Calculations on YOS (Cmce) with r²SCAN yield a S_vib(50 K) of 4.2 J/(mol K), a S_vib(100 K) of 17.7 J/(mol K), a S_vib(200 K) of 46.8 J/(mol K), a S_vib(298 K) of 70.2 J/(mol K), a S_vib(600 K) of 117.9 J/(mol K) and a S_vib(1000 K) of 155.1 J/(mol K).